Simulation summary

MACE-MPA-0 (machine-learned potential) predicts that monoclinic TaGaB (tantalum gallium boride) (P21/m, monoclinic) has a highest Gamma-point phonon wavenumber of the calculated cell of 745.6 cm⁻¹.
PBEsol predicts that cubic Sc-Au-Sn compound ScAu4Sn (F-43m, cubic) has a highest Gamma-point phonon wavenumber of the calculated cell of 226.2 cm⁻¹ and a Poisson's ratio νH in the Hill approximation of 0.438.
r²SCAN gives monoclinic CuCdGaSe3 (copper cadmium gallium selenide) (Cm, monoclinic) a highest Gamma-point phonon wavenumber of the calculated cell of 260.9 cm⁻¹.
PBEsol gives orthorhombic K2TaNbO6 (potassium tantalum niobium oxide) (Imm2, orthorhombic) a highest Gamma-point phonon wavenumber of the calculated cell of 901.0 cm⁻¹.